r2SCAN+U run on NaMn(AsO4)(CO3) (P21) finished: principal EFG component V_zz at the Na site = -1.34 ×10²¹ V/m², EFG asymmetry parameter η at the Na site = 0.97, magnitude of C_Q(Na) = 3.36 MHz, highest NQR transition frequency for Na = 1.92 MHz, principal EFG component V_zz at the Mn site = 0.42 ×10²¹ V/m², EFG asymmetry parameter η at the Mn site = 0.78
r²SCAN run on lithium thallium sulfide LiTlS₂ (Pna2₁) finished: principal EFG component V_zz at the Li site = 0.009 ×10²¹ V/m², EFG asymmetry parameter η at the Li site = 0.68, magnitude of C_Q(Li) = 0.0086 MHz, highest NQR transition frequency for Li = 0.0046 MHz, principal EFG component V_zz at the Tl site = 1.49 ×10²¹ V/m², EFG asymmetry parameter η at the Tl site = 0.39
r²SCAN run on MgHf₂Au₂ intermetallic (P4/mbm) finished: principal EFG component V_zz at the Mg site = 0.87 ×10²¹ V/m², EFG asymmetry parameter η at the Mg site = 0.00, magnitude of C_Q(Mg) = 4.16 MHz, highest NQR transition frequency for Mg = 1.25 MHz
r²SCAN run on Y3AgGa3 (C2/m) finished: principal EFG component V_zz at the Ag site = 6.96 ×10²¹ V/m², EFG asymmetry parameter η at the Ag site = 0.09
r²SCAN run on La2YAgS5 (Cmc21) finished: principal EFG component V_zz at the Ag site = 14.9 ×10²¹ V/m², EFG asymmetry parameter η at the Ag site = 0.22, principal EFG component V_zz at the Y site = -4.35 ×10²¹ V/m², EFG asymmetry parameter η at the Y site = 0.63
r²SCAN run on CsTe2O6 (Fd-3m) finished: principal EFG component V_zz at the Cs site = 0.00 ×10²¹ V/m², principal EFG component V_zz at the Te site = -6.85 ×10²¹ V/m², EFG asymmetry parameter η at the Te site = 0.00, principal EFG component V_zz at the O site = 15.9 ×10²¹ V/m², EFG asymmetry parameter η at the O site = 0.30, magnitude of C_Q(O) = 9.86 MHz
r2SCAN+rVV10 run on RbLiSb2Cl8 (P-1) finished: principal EFG component V_zz at the Rb site = -6.22 ×10²¹ V/m², EFG asymmetry parameter η at the Rb site = 0.43, magnitude of C_Q(Rb) = 20.1 MHz, highest NQR transition frequency for Rb = 10.3 MHz, principal EFG component V_zz at the Li site = -0.134 ×10²¹ V/m², EFG asymmetry parameter η at the Li site = 0.79
r2SCAN+rVV10 run on BaBiS2F (P4/nmm) finished: principal EFG component V_zz at the Ba site = 3.05 ×10²¹ V/m², EFG asymmetry parameter η at the Ba site = 0.00, magnitude of C_Q(Ba) = 17.4 MHz, highest NQR transition frequency for Ba = 8.71 MHz, principal EFG component V_zz at the Bi site = -67.7 ×10²¹ V/m², EFG asymmetry parameter η at the Bi site = 0.00
r2SCAN+rVV10 run on LiC3O3N3H3Cl (R3m) finished: principal EFG component V_zz at the Cl site = -0.98 ×10²¹ V/m², EFG asymmetry parameter η at the Cl site = 0.00, magnitude of C_Q(Cl) = 1.93 MHz, highest NQR transition frequency for Cl = 0.967 MHz
r²SCAN run on Fe3Ni2Pd (Cmmm) finished: principal EFG component V_zz at the Ni site = -0.22 ×10²¹ V/m², EFG asymmetry parameter η at the Ni site = 0.33, magnitude of C_Q(Ni) = 0.848 MHz, highest NQR transition frequency for Ni = 0.431 MHz, principal EFG component V_zz at the Pd site = 0.41 ×10²¹ V/m², EFG asymmetry parameter η at the Pd site = 0.67
r²SCAN run on niobium zinc carbide Nb₃Zn₃C (Fd3̄m) finished: principal EFG component V_zz at the Nb site = -14.1 ×10²¹ V/m², EFG asymmetry parameter η at the Nb site = 0.11, magnitude of C_Q(Nb) = 109 MHz, highest NQR transition frequency for Nb = 18.2 MHz, principal EFG component V_zz at the C site = -0.18 ×10²¹ V/m², EFG asymmetry parameter η at the C site = 0.00
r²SCAN run on K₂RuO₃(OH)₂ (P2₁2₁2₁) finished: principal EFG component V_zz at the Ru site = -10.4 ×10²¹ V/m², EFG asymmetry parameter η at the Ru site = 0.52, magnitude of C_Q(Ru) = 115 MHz, highest NQR transition frequency for Ru = 33.0 MHz